Computed values

compound, symmetry, theory, remark, total spin moment per formula unit [μB]
tetragonal YCu2Ge2, "I4/mmm, tetragonal", DFT-r2SCAN, -, 0.00
rhombohedral Cu3HfTa3O12, "R3, rhombohedral", DFT-r2SCAN, the magnetic order is undecided, 2.00
MnFeO3, R3c, DFT-r2SCAN, another spin order may be lower, 8.00
rhombohedral Ag2MnSnBr6, "R-3, rhombohedral", DFT-PBEsol, other calculations of this phase find no net moment, 5.0
monoclinic GeIr2O5, "Cc, monoclinic", DFT-r2SCAN, -, 0.00
tetragonal BiAlPoTe4, "I-4, tetragonal", r2SCAN+rVV10, -, 0.00
La4Mg4Pb5, I4/mmm, DFT-r2SCAN, -, 0.00
cubic NaNO3, "P4_332, cubic", r2SCAN+rVV10, -, 0.00
monoclinic CrTi2Te4, "C2/m, monoclinic", DFT-HSE06, doubtful, 1.93
CaBe2Ge2-type TbIr2Si2, -, DFT-r2SCAN, 4f moments left out, 0.00
Au2Bi3, P63/mmc, DFT-r2SCAN, -, 0.00
B17AsN18, P3m1, HSE06+D3, -, 0.00
triclinic GaAlGe5O13, "P-1, triclinic", r2SCAN+rVV10, -, 0.00
orthorhombic Co2Si, "Pnma, orthorhombic", revTPSS, the magnetic order is undecided, 0.74
monoclinic Ti2Pd10AgAu5In2, "C2/m, monoclinic", DFT-r2SCAN, -, 0.00
rhombohedral Rb3Ac2AuS4, "R-3m, rhombohedral", DFT-r2SCAN, -, 0.00